Simulation summary

Crystal, Symmetry, Functional, Result
AlZrTe2, P-3m1, r²SCAN, volume of the unit cell 108.1 Å³; number of atoms in the cell 4
GaSCl, P21/m, rev-vdW-DF2, volume of the unit cell 144.2 Å³; number of formula units Z 2
CoO, P63/mmc, PBE, volume of the unit cell 36.97 Å³; number of formula units Z 2
Ag2 As2 Cd1 Hg1 S6, P1, optB88-vdW, volume of the unit cell 273.8 Å³; number of formula units Z 1
Ge1 In2 O6 Zn1, P6̄m2, MACE-MPA-0 (machine-learned potential), volume of the unit cell (10 atoms) 125.0 Å³; volume per atom 12.50 Å³
Ca1 K1 P1, P4/nmm, r²SCAN, volume of the unit cell 162.1 Å³; number of formula units Z 2; volume per atom 27.02 Å³
Br6 Cd2 H6 S1 Se1, P1, rev-vdW-DF2, volume of the unit cell (16 atoms) 373.0 Å³
Ag1 Al15 Ni2 Ti3, Cm, r²SCAN, volume of the unit cell (42 atoms) 652.7 Å³